DFT results

Compound	Space group	Functional	Result
Na8SrCaFe6(PO4)8	No. 2	r2SCAN+U	volume of the conventional unit cell 658.6 Å³; number of formula units Z 1
ScNbF7	Imma	HSE06+D3	volume of the conventional unit cell (Z = 4) 589.3 Å³
mitrofanovite Pt3Te4	-	r2SCAN+rVV10	volume of the conventional unit cell (hexagonal axes, Z = 3) 497.3 Å³
NaYBeF6	No. 11	r2SCAN	volume of the conventional unit cell 221.0 Å³; number of atoms in the cell 18
Sc5Nb	No. 25	PET-OMAD-S (machine-learned potential)	volume of the conventional unit cell (6 atoms) 130.7 Å³
Na2CuAsS4	No. 121	r2SCAN	volume of the conventional unit cell (Z = 2) 363.4 Å³
SrAg2MnV2O8	No. 15	HSE06	volume of the conventional unit cell 768.3 Å³; number of formula units Z 4; volume per atom 13.72 Å³
TiW3	No. 71	r2SCAN+rVV10	volume of the conventional unit cell 125.7 Å³; number of formula units Z 2
NbVCo6	No. 187	r2SCAN	volume of the conventional unit cell 88.90 Å³; number of atoms in the cell 8
RuO2	No. 136	MACE-MPA-0 (machine-learned potential)	volume of the conventional unit cell 65.84 Å³; number of formula units Z 2
Sc2GeO5	No. 15	r2SCAN+rVV10	volume of the conventional unit cell 1210 Å³; number of atoms in the cell 96
delafossite ScCuO2	R-3m	rVV10	volume of the conventional unit cell (hexagonal axes, 12 atoms) 158.0 Å³
MgZnGeS4	No. 74	PBEsol	volume of the conventional unit cell (Z = 4) 541.8 Å³; volume per atom 19.35 Å³
La2PdCu	No. 38	r2SCAN	volume of the conventional unit cell (Z = 2) 204.0 Å³
Mg2Pd2Au3	No. 12	r2SCAN	volume of the conventional unit cell (Z = 2) 231.3 Å³
PtSe2	No. 166	rVV10	volume of the conventional unit cell (hexagonal axes, 9 atoms) 211.2 Å³
Au3TlBi2	No. 187	r2SCAN	volume of the conventional unit cell 156.4 Å³; number of atoms in the cell 6; volume per atom 26.06 Å³
Sr2PtO2S2	No. 44	vdW-DF-C09	volume of the conventional unit cell 260.4 Å³; number of formula units Z 2
Mg2Cd3S4Te	No. 160	PET-OMat-S (machine-learned potential)	volume of the conventional unit cell (hexagonal axes, 30 atoms) 809.6 Å³
Ca8Mg2Pd	No. 12	r2SCAN	volume of the conventional unit cell 758.8 Å³; number of formula units Z 2
Li6Sr3Pb5	No. 71	r2SCAN	volume of the conventional unit cell 726.9 Å³; number of atoms in the cell 28
Cs9Ni8O17	P-1	r2SCAN	volume of the conventional unit cell (Z = 1) 760.6 Å³
YZn2Si2	P-3m1	PET-OMat-S (machine-learned potential)	volume of the conventional unit cell 97.67 Å³; number of formula units Z 1
Cr16CoNi	C2/m	MEAM (force field)	volume of the conventional unit cell 424.3 Å³; number of formula units Z 2; volume per atom 11.79 Å³